DFT results

BiCoTeO6 (P-31c)
functional: HSE06
calculated band gap: 3.26 eV

Rb4K3LiBr8 (R-3m)
functional: HSE06
calculated band gap: 5.44 eV